DFT results

Compound & Symmetry & Method & Result \\
\hline
ScZrAg2 & P4mm & r²SCAN & volume of the conventional unit cell 79.88 Å³; number of atoms in the cell 4 \\
Sc6GaTe3S2 & C2/m & r2SCAN+rVV10 & unit-cell volume (Z = 2) 523.2 Å³ \\